DFT results

LaYAl2O6 [P4/mmm] | WC | cell volume V (Z = 1) 104.0 Å³
TlAsF6 [R-3] | MS-B86bl | cell volume (hexagonal axes) 442.8 Å³ | number of formula units Z 3
Na2Mg2Al(PO4)3 [Ibca] | r²SCAN | volume of the conventional unit cell 1576 Å³ | number of atoms in the cell 160
Mg2TaNi3Bi3 [Cc] | r²SCAN | unit cell volume (Z = 4) 699.5 Å³
Ca3Ir2B [C2/c] | r²SCAN | unit-cell volume 525.4 Å³ | number of atoms in the cell 24 | volume per atom 21.89 Å³
Cu2ZnIn2Se2S3 [Cm] | r²SCAN | unit cell volume (20 atoms) 443.5 Å³ | volume per atom 22.17 Å³
HfAuNi4 [F-43m] | PET-OMat-S (machine-learned potential) | unit cell volume 314.3 Å³ | number of atoms in the cell 24
HfCr5Ga2 [P-4m2] | HSE12s | unit-cell volume (8 atoms) 105.2 Å³
HfO2 [C2/m] | MS0 | unit cell volume 257.3 Å³ | number of formula units Z 6
CoCu [R-3m] | PBEsol | conventional cell volume (hexagonal axes) 65.67 Å³ | number of atoms in the cell 6 | volume per atom 10.95 Å³
InBi [P63/mmc] | r²SCAN | volume of the unit cell (4 atoms) 123.7 Å³
KNbO3 [P4mm] | r2SCAN-L | conventional cell volume (Z = 1) 65.02 Å³
Na3VTe4 [I-43m] | r2SCAN+D3(BJ)-ATM | volume of the unit cell 480.1 Å³ | number of formula units Z 2
InAl2P2Bi [Imm2] | PET-OMAD-S (machine-learned potential) | unit cell volume 303.1 Å³ | number of atoms in the cell 12 | volume per atom 25.26 Å³
Mg7HgO8 [R-3m] | PET-OMat-S+D3(BJ) (machine-learned potential) | unit cell volume (hexagonal axes, 48 atoms) 479.2 Å³
PtBi2S [R-3m] | r²SCAN | cell volume (hexagonal axes) 288.4 Å³ | number of formula units Z 3 | volume per atom 24.03 Å³
BaPd2Au4 [I4/mmm] | r²SCAN | cell volume V 279.8 Å³ | number of formula units Z 2
TiPtCu2 [P4/mmm] | SevenNet-l3i5 (machine-learned potential) | unit cell volume 55.29 Å³ | number of formula units Z 1 | volume per atom 13.82 Å³
PoAlGaO4 [I-4m2] | PET-MAD-S 1.6 (machine-learned potential) | volume of the conventional unit cell (14 atoms) 267.8 Å³
HfRuP [P-62m] | revPBE | unit cell volume 136.9 Å³ | number of formula units Z 3
LaLuAl2O6 [Fm-3m] | SevenNet-l3i5 (machine-learned potential) | unit-cell volume 421.2 Å³ | number of formula units Z 4
Mg2GeTiO6 [Cc] | PBE | cell volume V 499.7 Å³ | number of atoms in the cell 40 | volume per atom 12.49 Å³
Pt4Au [I4/m] | EAM (force field) | unit cell volume 160.2 Å³ | number of formula units Z 2
SrZn2N2 [P-3m1] | r2SCAN+rVV10 | conventional cell volume 66.82 Å³ | number of formula units Z 1
Hf4TeSe3H4I4 [R3m] | MACE-MPA-0+D3(BJ) (machine-learned potential) | unit-cell volume (hexagonal axes) 1016 Å³ | number of formula units Z 3
Sr5V5Si6 [Cm] | PBEsol | conventional cell volume 746.6 Å³ | number of formula units Z 2 | volume per atom 23.33 Å³
ZrPd2In [P63/mmc] | r2SCAN+rVV10 | cell volume V 146.9 Å³ | number of atoms in the cell 8
Ag5Cu3 [Amm2] | EAM (force field) | volume of the unit cell 247.4 Å³ | number of atoms in the cell 16 | volume per atom 15.46 Å³
Y2CoZnC [P4/mmm] | HSE06 | unit-cell volume 89.09 Å³ | number of formula units Z 1
Ir2PtRhAl2 [P4mm] | HSE06 | conventional cell volume (Z = 1) 82.53 Å³
YRu2B2 [I4/mmm] | r²SCAN | unit-cell volume (Z = 2) 147.4 Å³ | volume per atom 14.74 Å³
Eu2IrH5 [I4mm] | r²SCAN | unit cell volume 210.4 Å³ | number of atoms in the cell 16